Q: What does r2SCAN+rVV10 give for the hexagonal Cr2AlC(0001)/trigonal Nd2O2S(0001) interface?
A: The minimum distance across the interface d_min is 1.97 angstrom and the interfacial dipole energy is 1.93 eV.

Task: estimate the r2SCAN+rVV10 result for Fd-3m C(111) on R-3m Bi2GeTe4(0001).
Answer: minimum distance across the interface d_min 2.46 angstrom